## YPd₄Al₃ in R-3m
r²SCAN results
width of hyperbolic range: 0.00 eV
mean interband ε2 from 800 to 2500 nm: 43

## AgAuIn in P4/nmm
r²SCAN results
width of hyperbolic range: 0.00 eV
mean interband ε2 from 800 to 2500 nm: 33

## SrCaAuAl in Amm2
r²SCAN results
width of hyperbolic range: 0.00 eV
mean interband ε2 from 800 to 2500 nm: 25